First-principles data

formula	space group	system	theory	remark	result
AlN	-	$\mathrm{Ge_{Al}}$–$\mathrm{Hf_{Al}}$	HSE06	-	(2+/0) charge transition level above the VBM 3.91 eV; (2+/0) charge transition level below the CBM 1.69 eV; (0/-) charge transition level above the VBM 4.73 eV; (0/-) charge transition level below the CBM 0.87 eV; (-/2-) charge transition level above the VBM 5.35 eV; (-/2-) charge transition level below the CBM 0.24 eV
cadmium cyanamide (01-12) [R-3m] on top of zinc diselenide (110) [Pa-3]	-	-	r2SCAN+rVV10	-	ideal work of separation 0.56 J m⁻²; shortest interfacial contact distance 2.04 Å; interface dipole Δ -0.25 eV
BaSrZr$_2$O$_6$	No. 187	-	PBEsol	-	formation energy per atom -3.28 eV/atom
KVSbI$_6$	No. 149	-	r2SCAN+U+rVV10	-	splitting between the top valence band and the next same-spin band 0.04 eV
TlScK2Cl6	R3	Rb substituting for K (site 1 of 2), 1 out of 8	HSE06	doubtful: it includes the strain energy of another functional's geometry	substitutional energy 0.01 eV
Cs2Pd(N3)4	P21/c	-	r2SCAN	-	m$_e$* 12.00 mₑ
RbTlPaBr$_6$	No. 163	-	r2SCAN+rVV10	-	Pa spin moment magnitude (with SOC) 0.90 Bohr magnetons; net μ$_{spin}$ (SOC) 0.93 μB per formula unit
TiCuGa	No. 187	-	r2SCAN	-	lightness (L*) 75; a* 1; CIELAB b* (+ yellow, − blue) 3; metric chroma C*$_{ab}$ 3
Ba$_3$Cu$_2$O$_5$(114) slab	No. 71	Cu termination above BaO, from the bulk band edges	HSE06	-	surface EA 2.53 eV
Rb$_3$NbO$_8$	No. 121	-	PBEsol	-	bulk modulus B$_0$ 32 GPa
C7H12AgBrN2O7S	P-1	-	r2SCAN+rVV10 shifted to the HSE06 gap	-	RI at 589 nm (vibration direction 26° from a) 1.58; index of refraction at 589 nm for light polarized 43° from the c-axis 1.82; index of refraction at 44° to the b-axis for a wavelength of 589 nm 1.87
Sc$_5$HfZr$_2$	No. 55	-	r2SCAN	-	volume 23.9 Å³/atom